Computed values

[r2SCAN meta-GGA] Au₂Ga₃ (P-3m1, trigonal): worst-axis ρ_0λ = 10.8 ×10⁻¹⁶ Ω m²